monoclinic AuTa3C2Sb [No. 11]
functional: PBEsol
crystal density: 14.10 g/cm^3
energy above the convex hull of competing phases: 24 meV atom⁻¹
electronic density of states at the Fermi level N(E_F): 0.51 per eV per atom

orthorhombic W2TiO6 [No. 31]
functional: r²SCAN+U
crystal density: 8.39 g/cm^3
energy above the convex hull of competing phases: 16 meV atom⁻¹

hexagonal ordered Cs2.5K0.5Sb [No. 187]
functional: r²SCAN
crystal density: 3.653 g/cm^3
avg. NN distance r_NN: 3.836 angstrom
cell parameter a: 6.469 angstrom
c lattice constant: 11.88 angstrom
average bond length from Sb to its 11 closest atoms: 4.043 angstrom

orthorhombic auric oxide [No. 71], spin-unpolarized
functional: r²SCAN
crystal density: 10.05 g/cm^3
cohesive energy: 3.14 eV per atom
lab value: Au2O3 (Fdd2): density = 10.61 g/cm³

tetragonal Fe3Ta2Hf [No. 123]
functional: r²SCAN
crystal density: 13.29 g/cm^3
avg. NN distance r_NN: 2.649 angstrom
cell parameter a: 3.081 angstrom
c lattice constant: 9.316 angstrom
average of the 8 shortest interatomic distances from the Hf site: 2.744 angstrom

tetragonal digallium pentatelluride [No. 126]
functional: r²SCAN+rVV10
crystal density: 5.80 g/cm^3
energy above the convex hull of competing phases: 25 meV atom⁻¹
cohesive energy: 2.92 eV per atom
lab value: Ga2Te5 (tetragonal, I4/m): density = 5.85 g/cm³ (single crystal, directly measured density)

trigonal tungsten(VI) oxide [No. 164]
functional: r²SCAN
crystal density: 6.74 g/cm^3
energy above the convex hull of competing phases: 7 meV atom⁻¹
cohesive energy: 6.43 eV per atom
lab value: WO3 (P21/c): density = 7.16 g/cm³ (specific gravity), cohesive energy = 2439.8 kJ/mol (standard enthalpy of atomisation at 298 K)

Ge0.75Ir0.25O2 [No. 136], configurationally random alloy
functional: r²SCAN
crystal density: 7.69 g/cm^3
relative volume deviation from Vegard's law: 0.6 %

amorphous Hf52Sc48 oxynitride with 50% N
functional: r²SCAN+rVV10
remark: a learned potential made the glass
volumetric mass density: 7.30 g/cm^3

FeIn4Si5 [P63/mmc]
functional: r²SCAN
crystal density: 5.51 g/cm^3
energy above the convex hull of competing phases: 242 meV atom⁻¹
cohesive energy: 3.60 eV per atom
electronic density of states at the Fermi level N(E_F): 0.35 per eV per atom

amorphous W51Ti49
functional: r²SCAN
remark: a learned potential made the glass
mass per unit volume: 11.697 g/cm^3
mean number of nearest neighbours: 12.68
avg. bond length: 2.885 angstrom
formation energy per atom: 0.207 eV per atom

tetragonal CoBiO4 [No. 109]
functional: r²SCAN+U
crystal density: 7.75 g/cm^3